compound & space group & functional & result \\
\hline
cubic Cs2SiH6 & Fm-3m & hybrid DFT (HSE06) & cell volume V (Z = 4) 622.2 Å³ \\
AlN & Fmm2 & rVV10 & cell volume V 101.9 Å³; number of formula units Z 4 \\